YAsTe4 (P4mm) by r2SCAN+D4 -> unit cell volume 174.2 Å³, number of formula units Z 1
Li2TeI6 (R-3) by PET-OMat-S+D3(BJ) (machine-learned potential) -> unit cell volume (hexagonal axes) 906.9 Å³, number of formula units Z 3, volume per atom 33.59 Å³
Al5NP2As2 (R3m) by PET-MAD-S 1.6 (machine-learned potential) -> unit cell volume (hexagonal axes) 577.7 Å³, number of formula units Z 3, volume per atom 19.26 Å³
PdNaF4 (P21/c) by r²SCAN -> unit cell volume (Z = 2) 163.0 Å³, volume per atom 13.58 Å³
Mn2Se2S (R-3m) by r2SCAN+rVV10 -> unit cell volume (hexagonal axes, 15 atoms) 295.9 Å³
CoEuAs2 (Cmcm) by r²SCAN -> unit cell volume 301.6 Å³, number of formula units Z 4
B2NAs (C2/m) by rev-vdW-DF2 -> unit cell volume 175.4 Å³, number of formula units Z 4
Ga2In2P3Sb (Amm2) by PBEsol+D3 -> unit cell volume 396.1 Å³, number of formula units Z 2, volume per atom 24.76 Å³
AuPt (P4/mmm) by r²SCAN -> unit cell volume 32.68 Å³, number of atoms in the cell 2, volume per atom 16.34 Å³
BeMn3LuSi (P-6m2) by r²SCAN -> unit cell volume (Z = 1) 89.58 Å³, volume per atom 14.93 Å³
LaPO4 (P6422) by r²SCAN -> unit cell volume 293.2 Å³, number of atoms in the cell 18
TaWMo2S8 (P3m1) by r2SCAN+D3(BJ) -> unit cell volume (Z = 1) 219.4 Å³
Na2Si25C24H15I (P1) by HSEsol -> unit cell volume 808.7 Å³, number of formula units Z 1, volume per atom 12.07 Å³
Al5In2As6Sb (R3m) by LDA -> unit cell volume (hexagonal axes, 42 atoms) 1031 Å³
Ag9Mg5 (Cm) by r²SCAN -> unit cell volume 496.4 Å³, number of atoms in the cell 28
V4LiC4 (I4/mmm) by r²SCAN -> unit cell volume (Z = 2) 177.5 Å³